We ran r2SCAN shifted to the HSE06 gap on CsRbHfF6 in P-31c and found that its refractive index at 589 nm (across c) is 1.42 and its refractive index at 589 nm (along c) is 1.40.

When ordered Sn0.75Ge0.25S in No. 6 is calculated with r2SCAN+rVV10, the mean on site force constant (Sn) is 86 N/m, the mean on site force constant (Ge) is 88 N/m and the mean on site force constant (S) is 90 N/m.

We ran DFT-PBEsol on PtN2 (platinum pernitride) in No. 205 (+1.5% uniaxial strain along [001], other dimensions held) (remark: doubtful) and found that its hole mass (harmonic mean over directions) is 0.252 m_e.

When Ag3RuI2Cl6 in No. 12 is calculated with r2SCAN+rVV10, the states at Fermi level with spin-orbit coupling is 0.46 per eV per atom.

When Cs4NaHf3H2F19 in No. 11 is calculated with hybrid DFT (HSE06), the calculated band gap is 9.2 eV.

When Ni2CrS4 in Imma is calculated with DFT (r2SCAN), the mean voltage with Li down to 0.05 V is 1.66 V, the capacity for Li down to 0.05 V is 720 mAh/g and the change of volume with Li down to 0.05 V is 95 %.

We ran r2SCAN+rVV10 on ordered Sr4As0.5P2.5 in No. 82 and found that its resistivity times mean free path along worst axis is 34.5 ×10⁻¹⁶ Ω m².

When Ca2V2O7 (calcium pyrovanadate) in No. 2 is calculated with DFT (r2SCAN), the strongest Raman line is 945 cm-1, the strongest Raman line percent of area is 17, the strongest Raman line efficiency is 190 ×10⁻⁹ per cm per sr, the total Raman efficiency is 1100 ×10⁻⁹ per cm per sr and the mean electronic permittivity is 3.78.

We ran DFT (LDA) on the (201) surface of SrPtZn in Pnma and found that its work function is 3.3 eV.

We ran r2SCAN+rVV10 with HSE06 band edges on rutile IrO2(100)/cubic CaO(100) (remark: this method failed a lab check: a barrier's change between two metals on one substrate) and found that its electron barrier is 4.43 eV and its hole barrier is 0.883 eV.

When NaPaPuS4 in Imma is calculated with r2SCAN+rVV10, the site moments (Pa) is 0.92 μB and the site moments (Pu) is 4.73 μB.

When Ba2CaWO6 (barium calcium tungstate) in No. 12 is calculated with DFT (r2SCAN), the mean on site force constant (Ba) is 86 N/m, the mean on site force constant (Ca) is 178 N/m, the mean on site force constant (W) is 586 N/m and the mean on site force constant (O) is 183 N/m.

We ran hybrid DFT (HSE06) on CoPt3Ni2(010) surface in No. 12 (8.0 Å film) and found that its net moment is 0.9 μB/atom.

We ran hybrid DFT (HSE06) on YAgOS in No. 166 and found that its calculated smallest direct gap is 2.083 eV.

We ran AK13 on GaAl4As2Sb3 in I-4m2 (-1.5% biaxial strain in the (001) plane) and found that its calculated band gap is 1.7 eV.

When Y2Ir2In in Immm is calculated with DFT (r2SCAN), the reflectance (450 nm) is 46 %, the reflectance (550 nm) is 42 %, the reflectance (633 nm) is 47 % and the reflectance (650 nm) is 48 %.